First-principles data

According to DFT-r2SCAN, LiBeSb (P6<sub>3</sub>mc, #186) has a Pugh's ratio B/G of 1.15, a longitudinal acoustic velocity of 5.28 km s⁻¹, a transverse sound velocity of 3.35 km s⁻¹, an average sound speed v<sub>avg</sub> of 3.69 km s⁻¹, a Debye characteristic temperature of 427 K and a minimum lattice thermal conductivity of 1.0 W/(m·K). At the DFT-r2SCAN level, ScHfNiIr (F-43m, #216) (remark: metallic, and in good metals electrons carry most of the heat) shows a Pugh's ratio B/G of 3.11, a longitudinal acoustic velocity of 4.43 km s⁻¹, a transverse sound velocity of 2.10 km s⁻¹, an average sound speed v<sub>avg</sub> of 2.36 km s⁻¹, a Debye characteristic temperature of 277 K and a minimum lattice thermal conductivity of 0.74 W/(m·K).